Calculated properties

## InP (111)B on top of AlSb (111)A, fit 4
r²SCAN+rVV10 with dielectric-dependent hybrid r²SCAN band edges results
remark: not checked against measurements
valence offset (film less substrate): -0.65 eV
conduction offset (film less substrate): -0.79 eV

## Nd2O3 (0001) on top of hexagonal MoTe2 (0001)
r²SCAN+rVV10 with HSE06 band edges results
remark: 4f levels left out
valence offset (film less substrate): -1.09 eV
conduction offset (film less substrate): 2.97 eV

## ferroelectric orthorhombic HfO2 (110) on top of Dy2O3 (110)
r²SCAN+rVV10 with HSE06 band edges results
remark: 4f levels left out
valence offset (film less substrate): 0.0125 eV
conduction offset (film less substrate): 0.561 eV

## Cs2PtCl6 (111) on top of Rb2PtCl6 (111)
r²SCAN+rVV10 with HSE06 band edges results
valence offset (film less substrate): -0.0553 eV
conduction offset (film less substrate): 0.0841 eV